Pd (100)/Cu2CdSnTe4 (001) was studied in r²SCAN+rVV10, where its d_min (film–substrate) equals 2.54 angstrom and its interface dipole (ID) equals 0.46 eV.
Within r²SCAN+rVV10, Nb (110)/In2Ge2O7 (110) is found to have a d_min (film–substrate) of 2.12 angstrom and an interface dipole (ID) of 0.140 eV.